DFT results

formula	space group	method	conventional cell volume (hexagonal axes, 24 atoms) [Å³]
ordered Ge0.5Sn2.5C	R3m, rhombohedral	PBEsol	521.1